Calculated properties

Q: What does r2SCAN+rVV10 with HSE06 band edges give for Va_C in C9H5N3 in P2_1/c, No. 14 (4e site (0.17, 0.23, 0.48), in equilibrium with the decomposition products of the host)?
A: The formation energy (charge 0, Fermi level at VBM) is 0.14 eV.

Q: What does r2SCAN+rVV10 give for Tm2(C2O4)3·6H2O in P-1, No. 2 (remark: 4f levels left out)?
A: The calculated E_g (direct) is 3.93 eV.